rhombohedral Al5GaN5Sb (R3) was studied in DFT (LDA), where its electron effective mass m* equals 0.21 m₀.